Task: estimate the r2SCAN+rVV10 result for La4As2Cl3 [No. 164].
Answer: unit cell volume (9 atoms) 257.3 Å³ and volume per atom 28.59 Å³

Task: estimate the r2SCAN+rVV10 result for Rb2(OH)2·H2O [No. 6].
Answer: unit cell volume (Z = 1) 121.2 Å³

Q: What does rSCAN give for InAsO4 [P21/c]?
A: The unit cell volume (12 atoms) is 129.0 Å³.

Task: estimate the optB86b-vdW result for PtSSe [P3m1].
Answer: unit cell volume 122.9 Å³, number of formula units Z 2 and volume per atom 20.49 Å³

Q: What does r2SCAN+D3(BJ) give for TiHf2S5Se [No. 8]?
A: The unit-cell volume is 390.2 Å³, the number of formula units Z is 2 and the volume per atom is 21.68 Å³.

Q: What does DFT (r2SCAN) give for CeCd3P3 [No. 194]?
A: The cell volume V (14 atoms) is 337.1 Å³.

Q: What does DFT (PBEsol) give for NiWSb2 [P63/mmc]?
A: The unit cell volume (Z = 2) is 147.1 Å³.

Q: What does r2SCAN+U give for MnV3O6 [No. 1]?
A: The volume of the unit cell (10 atoms) is 102.8 Å³.